Computed values

formula, space group, method, result
VNiGa, "P6_3/mmc, hexagonal", r²SCAN, volume of the unit cell 76.86 Å³; number of formula units Z 2; volume per atom 12.81 Å³
In3Ga4AlAs8, "Pm, monoclinic", GGA-PBEsol, unit-cell volume 395.8 Å³; number of formula units Z 1
BaTaO3, "Pm-3m, cubic", GGA-PBEsol, volume of the unit cell (5 atoms) 67.94 Å³; volume per atom 13.59 Å³
Ni5Pd3, I4/mmm, MACE-MPA-0 (machine-learned potential), cell volume V (16 atoms) 203.6 Å³; volume per atom 12.72 Å³
TaGaAl2, "I4/mmm, tetragonal", PET-OMat-S (machine-learned potential), cell volume (Z = 2) 128.3 Å³
TiWS3Se, "P3m1, trigonal", rVV10, volume of the conventional unit cell 118.6 Å³; number of atoms in the cell 6
Li4Mg2SiTe2, "P-3m1, trigonal", r²SCAN, unit cell volume 200.6 Å³; number of atoms in the cell 9
YTa3O9, "P2_1/m, monoclinic", r²SCAN, cell volume V (Z = 2) 321.9 Å³
Ti3NbGa2N2, P3m1, BEEF-vdW, unit-cell volume 107.5 Å³; number of formula units Z 1
CuInZrSe3, "P2_1/m, monoclinic", PET-OMat-S (machine-learned potential), unit cell volume (12 atoms) 298.7 Å³
InGaAl2P4, "Pm, monoclinic", GFN1-xTB (tight binding), unit cell volume (16 atoms) 363.4 Å³
HgTe, P3221, PET-OMat-S+D3(BJ) (machine-learned potential), volume of the unit cell 182.6 Å³; number of formula units Z 3
FeNi4, "C2/m, monoclinic", MACE-MPA-0 (machine-learned potential), unit cell volume (10 atoms) 111.2 Å³
Y2ZrO5, "C2/c, monoclinic", r2SCAN+rVV10, unit-cell volume 433.6 Å³; number of formula units Z 4
Ba3Sr5Ge16, "Pm, monoclinic", GGA-PBEsol, unit cell volume 653.8 Å³; number of formula units Z 1; volume per atom 27.24 Å³
La2CuC, Immm, GGA-PBEsol, volume of the unit cell 193.9 Å³; number of formula units Z 2; volume per atom 24.23 Å³